RuAl3 (P-6m2); GGA-PBEsol; conventional cell volume 60.39 Å³; number of atoms in the cell 4; volume per atom 15.10 Å³
lutetium tantalate (P2₁); r²SCAN; conventional cell volume (Z = 2) 139.4 Å³
molybdenum; GGA-PBEsol; conventional cell volume (2 atoms) 30.66 Å³
ordered Al₀.₅Ga₀.₅N (P4̄m2); GGA-PBEsol; conventional cell volume 87.38 Å³; number of atoms in the cell 8
URuSb (P-62m); GGA-PBE; conventional cell volume 187.9 Å³; number of formula units Z 3
Al₄Co₅Ge (P4/mmm); PET-OMat-S (machine-learned potential); conventional cell volume (Z = 1) 117.4 Å³; volume per atom 11.74 Å³
ordered Ga₀.₅Al₀.₅Sb (P4̄m2); GGA-PBEsol; conventional cell volume 115.2 Å³; number of atoms in the cell 4; volume per atom 28.80 Å³
NaNbS₂ (P6₃/mmc); r²SCAN; conventional cell volume (Z = 2) 142.7 Å³; volume per atom 17.84 Å³
HgMgSe₂ (Cmc2₁); GGA-PBEsol; conventional cell volume 427.6 Å³; number of formula units Z 4
perovskite lanthanum indate; GGA-PBE; conventional cell volume (20 atoms) 293.3 Å³
Li₅MgSbSn (R3m); r2SCAN+rVV10; conventional cell volume (hexagonal axes, Z = 3) 441.4 Å³
AgBaGaSn₂ (I4̄m2); PET-MAD-S 1.6 (machine-learned potential); conventional cell volume (10 atoms) 273.1 Å³